Calculated properties

crystal, symmetry, functional, result
AlSiTe3, P-31m, r2SCAN+D4, cell volume V (10 atoms) 293.9 Å³
Mg2Ag2BiSb, P-4m2, PBEsol, cell volume V (6 atoms) 140.5 Å³
Na3NpO4(O2), P21/c, r2SCAN, cell volume V 273.4 Å³; number of atoms in the cell 20; volume per atom 13.67 Å³
Al3Ge, Fm-3m, vdW-DF-cx, cell volume V 284.8 Å³; number of atoms in the cell 16; volume per atom 17.80 Å³